{"compound": "Cr2FeS4", "space_group": "C2/m", "experiment": "Cr2FeS4 (daubréelite, Fd-3m): density 3.81 g/cm³ (measured density, natural mineral)", "method": "r2SCAN+rVV10", "D_calc [g/cm3]": 4.17, "E_hull (compound itself excluded from the hull) [meV/atom]": 21, "cohesive energy per atom [eV atom⁻¹]": 4.45}
{"compound": "GaNV2 MAX phase", "method": "r²SCAN", "D_calc [g/cm3]": 6.68, "cohesive energy per atom [eV atom⁻¹]": 5.10}
{"compound": "AgBaLaTe3", "space_group": "Cmcm", "method": "r2SCAN+rVV10", "D_calc [g/cm3]": 6.21, "E_hull (compound itself excluded from the hull) [meV/atom]": -36, "cohesive energy per atom [eV atom⁻¹]": 4.42}
{"compound": "AcGaGdIr3", "space_group": "R3m", "method": "r²SCAN", "D_calc [g/cm3]": 14.86, "cohesive energy per atom [eV atom⁻¹]": 6.01, "total DOS at the Fermi energy [per eV per atom]": 0.36}
{"compound": "Cu2Mg3Ni2O8", "space_group": "C2/m", "method": "r²SCAN", "D_calc [g/cm3]": 5.06, "E_hull (compound itself excluded from the hull) [meV/atom]": 64, "cohesive energy per atom [eV atom⁻¹]": 4.70}
{"compound": "Hg2MoO4·H2O", "space_group": "P1", "method": "r2SCAN+rVV10", "D_calc [g/cm3]": 6.63, "E_hull (compound itself excluded from the hull) [meV/atom]": 44, "cohesive energy per atom [eV atom⁻¹]": 3.90}
{"compound": "Cl6TiTl2", "space_group": "Fm-3m", "method": "r2SCAN+rVV10", "D_calc [g/cm3]": 4.86, "E_hull (compound itself excluded from the hull) [meV/atom]": -81, "cohesive energy per atom [eV atom⁻¹]": 3.62}
{"compound": "B2Ca5Pt9", "space_group": "R-3m", "method": "GGA-PBE", "D_calc [g/cm3]": 11.54, "E_hull (compound itself excluded from the hull) [meV/atom]": 103, "cohesive energy per atom [eV atom⁻¹]": 5.25, "total DOS at the Fermi energy [per eV per atom]": 0.31}
{"compound": "CuTe2Y", "space_group": "P3m1", "method": "r2SCAN+rVV10", "D_calc [g/cm3]": 6.09, "E_hull (compound itself excluded from the hull) [meV/atom]": 30, "cohesive energy per atom [eV atom⁻¹]": 4.40}
{"compound": "GaInN2", "space_group": "P-4m2", "method": "GGA-PBE", "D_calc [g/cm3]": 6.388, "mean NN distance [angstrom]": 2.040, "mean bond length at the Ga site for 4-fold coordination [angstrom]": 1.998, "mean bond length at the In site for 4-fold coordination [angstrom]": 2.164}
{"compound": "ClCr2CuSe2Te", "space_group": "P4_1", "method": "r²SCAN", "D_calc [g/cm3]": 5.38, "E_hull (compound itself excluded from the hull) [meV/atom]": 42, "cohesive energy per atom [eV atom⁻¹]": 3.52}
{"compound": "MgS", "space_group": "P6_3/mmc", "experiment": "MgS (Fm-3m): density 2.68 g/cm³ (pycnometry), cohesive energy 739 kJ/mol (heats of formation)", "method": "r²SCAN", "D_calc [g/cm3]": 2.22, "E_hull (compound itself excluded from the hull) [meV/atom]": 48, "cohesive energy per atom [eV atom⁻¹]": 3.96}
{"compound": "HO2Rh", "space_group": "P2_12_12_1", "method": "r2SCAN+rVV10", "D_calc [g/cm3]": 6.95, "cohesive energy per atom [eV atom⁻¹]": 4.53}
{"compound": "Al2LiSbSe2", "space_group": "I-4m2", "method": "r2SCAN+rVV10", "D_calc [g/cm3]": 3.79, "E_hull (compound itself excluded from the hull) [meV/atom]": 69, "cohesive energy per atom [eV atom⁻¹]": 3.73}
{"compound": "F3Hg3O2Tl", "space_group": "C2/c", "method": "r2SCAN+rVV10", "D_calc [g/cm3]": 10.04, "cohesive energy per atom [eV atom⁻¹]": 2.60}
{"compound": "Ag4In3Sn2", "space_group": "P6_3/mmc", "method": "r²SCAN", "D_calc [g/cm3]": 8.01, "E_hull (compound itself excluded from the hull) [meV/atom]": 79, "cohesive energy per atom [eV atom⁻¹]": 2.77, "total DOS at the Fermi energy [per eV per atom]": 0.34}